DFT results

Task: estimate the r²SCAN result for AgAu2Zn [Imm2].
Answer: Vzz(Ag) 2.55 ×10²¹ V/m², asymmetry parameter η of the Ag EFG tensor 0.82, Vzz(Zn) -1.09 ×10²¹ V/m², asymmetry parameter η of the Zn EFG tensor 0.62, magnitude of the Zn quadrupole coupling constant 3.23 MHz and highest Zn NQR frequency 0.910 MHz

Q: What does r²SCAN give for LaY3Co8 [R3m]?
A: The Vzz(La) is 0.77 ×10²¹ V/m², the asymmetry parameter η of the La EFG tensor is 0.00, the magnitude of the La quadrupole coupling constant is 3.83 MHz and the highest La NQR frequency is 0.822 MHz.

Task: estimate the r²SCAN result for Ba2OF2 [Ibam].
Answer: Vzz(Ba) 17.9 ×10²¹ V/m², asymmetry parameter η of the Ba EFG tensor 0.04, magnitude of the Ba quadrupole coupling constant 102 MHz, highest Ba NQR frequency 51.0 MHz, Vzz(O) 1.77 ×10²¹ V/m² and asymmetry parameter η of the O EFG tensor 0.29

Q: What does r²SCAN give for Ti3Te [I-4]?
A: The Vzz(Te) is 8.10 ×10²¹ V/m² and the asymmetry parameter η of the Te EFG tensor is 0.50.

Q: What does r2SCAN+rVV10 give for Rb3TlO2 [Pmmn]?
A: The Vzz(Tl) is 69.9 ×10²¹ V/m², the asymmetry parameter η of the Tl EFG tensor is 0.35, the Vzz(O) is 4.93 ×10²¹ V/m², the asymmetry parameter η of the O EFG tensor is 0.65, the magnitude of the O quadrupole coupling constant is 3.05 MHz and the highest O NQR frequency is 0.855 MHz.

Task: estimate the r²SCAN result for SrCu(HF2)F4 [P-1].
Answer: Vzz(Sr) 2.14 ×10²¹ V/m², asymmetry parameter η of the Sr EFG tensor 0.87, magnitude of the Sr quadrupole coupling constant 15.8 MHz, highest Sr NQR frequency 2.46 MHz, Vzz(Cu) -24.3 ×10²¹ V/m² and asymmetry parameter η of the Cu EFG tensor 0.04

Task: estimate the r²SCAN result for Ca3Ni6PdB2 [R-3m].
Answer: Vzz(Ni) -2.66 ×10²¹ V/m², asymmetry parameter η of the Ni EFG tensor 0.75, magnitude of the Ni quadrupole coupling constant 10.4 MHz, highest Ni NQR frequency 5.68 MHz, Vzz(Pd) -14.8 ×10²¹ V/m² and asymmetry parameter η of the Pd EFG tensor 0.00

Q: What does r²SCAN give for LaRh2GeSi [I4mm]?
A: The Vzz(La) is -6.31 ×10²¹ V/m², the asymmetry parameter η of the La EFG tensor is 0.00, the magnitude of the La quadrupole coupling constant is 31.5 MHz, the highest La NQR frequency is 6.74 MHz, the Vzz(Rh) is -3.23 ×10²¹ V/m² and the asymmetry parameter η of the Rh EFG tensor is 0.41.